Crystal & Space group & Method & Lightness in the CIE L*a*b* color space & CIELAB red-green coordinate a* & b* (CIELAB color) & CIELAB chroma C* \\
\hline
Al2MnTi & Cmcm, orthorhombic & r2SCAN meta-GGA & 78 & -1 & 2 & 2 \\
terbium tritelluride & Cmcm, orthorhombic & r2SCAN+rVV10 & 74 & 14 & 21 & 26 \\
AlC2Hf4Sn & P-6m2, hexagonal & r2SCAN meta-GGA & 73 & 4 & 1 & 4 \\
BNPdSr & P4/nmm, tetragonal & r2SCAN meta-GGA & 64 & 2 & 2 & 3 \\
CaRh2Y2 & P4/mbm, tetragonal & r2SCAN meta-GGA & 76 & 4 & -1 & 4 \\
PdH & Fm-3m & r2SCAN meta-GGA & 77 & 2 & 11 & 12 \\
As2LiNa2 & C2/m, monoclinic & r2SCAN meta-GGA & 54 & -7 & 3 & 7 \\
AuGa & Pnma & r2SCAN meta-GGA & 89 & 0.00 & 0.00 & 0.00 \\
Ba3Bi2In9 & Immm, orthorhombic & r2SCAN meta-GGA & 82 & 1 & 0.00 & 1 \\
Cu5Ga2Ir & Pbam, orthorhombic & r2SCAN meta-GGA & 82 & 0.00 & 6 & 6 \\
AsC2Hf4Zn & P-6m2, hexagonal & r2SCAN meta-GGA & 68 & -4 & 0.00 & 4 \\
CaMg2Zn6 & Immm & r2SCAN meta-GGA & 89 & 0.00 & 2 & 2 \\
LaZn3Ga4 & P4/mmm & r2SCAN meta-GGA & 83 & -1 & -2 & 3 \\
In2LaSb2 & Cmcm, orthorhombic & r2SCAN+rVV10 & 83 & 0.00 & -1 & 1 \\
N2Zr3 & R-3m, rhombohedral & r2SCAN meta-GGA & 78 & 2 & 6 & 7 \\
BaPdPtAs2 & I4/mmm & r2SCAN meta-GGA & 73 & 3 & 4 & 5 \\
Hf2Pd4ScSi4 & Immm, orthorhombic & r2SCAN meta-GGA & 75 & 1 & -2 & 3 \\
AuLa2Zn & Fm-3m, cubic & r2SCAN meta-GGA & 83 & -9 & 5 & 10 \\
AgGaSr3 & Cmcm, orthorhombic & r2SCAN+rVV10 & 78 & 6 & 7 & 9 \\
GaNi4Y & P-6m2, hexagonal & r2SCAN meta-GGA & 82 & 2 & 7 & 8 \\
CrMn2Ni & P4/mmm, tetragonal & r2SCAN meta-GGA & 72 & 3 & -2 & 4 \\
Cu5GaPd6 & Cmmm, orthorhombic & r2SCAN meta-GGA & 82 & 1 & 6 & 6 \\
In7Zr3 & C2/m, monoclinic & r2SCAN meta-GGA & 79 & 0.00 & 1 & 1 \\
Ru2ScV & P4/mmm, tetragonal & r2SCAN meta-GGA & 83 & -1 & -1 & 2 \\